Calculated properties

CdZn5Se4Te2 (P31m, no. 157) (+1.6% biaxial strain in (0001), no Poisson relaxation) was studied in LDA, where its effective mass of electrons equals 0.07 mₑ.

Within HSE06, ordered BeCd0.5Zn1.5Te3 (P3m1, no. 156) is found to have an effective mass of electrons of 0.15 mₑ.

Within r2SCAN+rVV10, BaLaInSe4 (P21/m, no. 11) is found to have an effective mass of electrons of 0.54 mₑ.

YCuS2 (Pnma, no. 62) was studied in r2SCAN, where its effective mass of electrons equals 0.93 mₑ.

Within r2SCAN+U, MnZr4(PO4)6 (R-3, no. 148) is found to have an effective mass of electrons of 9.70 mₑ.

Within r2SCAN+U, CoFeAlO4 (P41, no. 76) is found to have an effective mass of electrons of 14.00 mₑ.

Within r2SCAN, BaGeP2 (I-42d, no. 122) is found to have an effective mass of electrons of 0.36 mₑ.

C3H6N8O (P21/c, no. 14) was studied in r2SCAN+rVV10, where its effective mass of electrons equals 43.00 mₑ.

Within r2SCAN, Ag6SeSCl2 (P1, no. 1) is found to have an effective mass of electrons of 0.26 mₑ.

Within rVV10, C6Cl4O2 (P21/c) (at 3 GPa) (remark: doubtful) is found to have an effective mass of electrons of 2.50 mₑ.

Ca5VO6 (C2/m, no. 12) was studied in r2SCAN+U, where its effective mass of electrons equals 0.85 mₑ.

Within HSE06 with spin-orbit coupling where it matters, over all directions, SrAl4O7 (strontium dialuminate) (C2/c, no. 15) is found to have an effective mass of electrons of 0.44 mₑ.